{"compound": "TbPtSn", "space_group": "P-62m", "method": "DFT-r2SCAN", "D(EF) [per eV per atom]": 0.29}